DFT results

DFT-r2SCAN gives Eu6RuO12 (R-3, No. 148) a mean Bader atomic volume of europium of 15.0 Å3, a mean Bader atomic volume of ruthenium of 10.1 Å3 and a mean Bader atomic volume of oxygen of 13.9 Å3. DFT-r2SCAN gives CuVF6 (P-1) a mean Bader atomic volume of copper of 9.0 Å3, a mean Bader atomic volume of vanadium of 6.5 Å3 and a mean Bader atomic volume of fluorine of 13.6 Å3. DFT-r2SCAN predicts that Ba3ThZr2O9 (P-3m1, No. 164) has a mean Bader atomic volume of barium of 24.1 Å3, a mean Bader atomic volume of thorium of 17.0 Å3, a mean Bader atomic volume of zirconium of 9.9 Å3 and a mean Bader atomic volume of oxygen of 14.9 Å3. DFT-r2SCAN predicts that Sc3AgC (Imma, No. 74) has a mean Bader atomic volume of scandium of 12.0 Å3, a mean Bader atomic volume of silver of 36.7 Å3 and a mean Bader atomic volume of carbon of 18.6 Å3. r2SCAN+U predicts that MnP4O12 (C2/c, No. 15) has a mean Bader atomic volume of manganese of 6.5 Å3, a mean Bader atomic volume of phosphorus of 2.9 Å3 and a mean Bader atomic volume of oxygen of 15.8 Å3. r2SCAN+rVV10 predicts that RbTiPo2 (C2/c) has a mean Bader atomic volume of rubidium of 31.7 Å3, a mean Bader atomic volume of titanium of 14.7 Å3 and a mean Bader atomic volume of polonium of 57.0 Å3. DFT-r2SCAN gives Sr2NiCu3Si2 (P3m1, No. 156) a mean Bader atomic volume of strontium of 20.4 Å3, a mean Bader atomic volume of nickel of 17.6 Å3, a mean Bader atomic volume of copper of 17.2 Å3 and a mean Bader atomic volume of silicon of 21.8 Å3. r2SCAN+rVV10 gives Y8Ge3Te5 (R-3m) a mean Bader atomic volume of yttrium of 16.7 Å3, a mean Bader atomic volume of germanium of 36.0 Å3 and a mean Bader atomic volume of tellurium of 40.6 Å3. r2SCAN+rVV10 gives C13H9ClN4OS (P-1, No. 2) a mean Bader atomic volume of carbon of 9.3 Å3, a mean Bader atomic volume of hydrogen of 6.1 Å3, a mean Bader atomic volume of oxygen of 14.5 Å3, a mean Bader atomic volume of nitrogen of 15.2 Å3, a mean Bader atomic volume of sulfur of 25.4 Å3 and a mean Bader atomic volume of chlorine of 28.3 Å3. DFT-r2SCAN gives Pd2CuAg5 (Pbam, No. 55) a mean Bader atomic volume of palladium of 17.1 Å3, a mean Bader atomic volume of copper of 12.7 Å3 and a mean Bader atomic volume of silver of 16.1 Å3. DFT-r2SCAN predicts that HoNi4As2 (P42/mnm, No. 136) has a mean Bader atomic volume of holmium of 14.7 Å3, a mean Bader atomic volume of nickel of 11.8 Å3 and a mean Bader atomic volume of arsenic of 17.1 Å3. DFT-r2SCAN gives KCa2NpO6 (R3, No. 146) a mean Bader atomic volume of potassium of 18.7 Å3, a mean Bader atomic volume of calcium of 12.5 Å3, a mean Bader atomic volume of neptunium of 13.6 Å3 and a mean Bader atomic volume of oxygen of 16.8 Å3.